Cs2MgTiTe4 (Fddd) by r2SCAN+rVV10 -> ΔE_f -1.1 eV atom⁻¹